First-principles data

| compound | space group | theory | result |
|---|---|---|---|
| YIr2Si2 | P4/nmm | r²SCAN | imaginary part of the dielectric constant due to interband transitions at 3 eV 10; imaginary part of the dielectric constant due to interband transitions at 5 eV 9.1 |
| Sc2RuIn3 | P6_3/mmc | r²SCAN | imaginary part of the dielectric constant due to interband transitions at 0.5 eV 43; imaginary part of the dielectric constant due to interband transitions at 0.75 eV 32; imaginary part of the dielectric constant due to interband transitions at 1 eV 38; imaginary part of the dielectric constant due to interband transitions at 1.25 eV 32; imaginary part of the dielectric constant due to interband transitions at 1.5 eV 28; imaginary part of the dielectric constant due to interband transitions at 2 eV 21 |
| HfNbNi2Si4 | P4mm | r²SCAN | imaginary part of the dielectric constant due to interband transitions at 0.5 eV 58; imaginary part of the dielectric constant due to interband transitions at 0.75 eV 57; imaginary part of the dielectric constant due to interband transitions at 1 eV 38; imaginary part of the dielectric constant due to interband transitions at 1.25 eV 27; imaginary part of the dielectric constant due to interband transitions at 1.5 eV 22; imaginary part of the dielectric constant due to interband transitions at 2 eV 24 |
| Ni6CuB2 | Immm | r²SCAN | imaginary part of the dielectric constant due to interband transitions at 3 eV 11; imaginary part of the dielectric constant due to interband transitions at 5 eV 6.4 |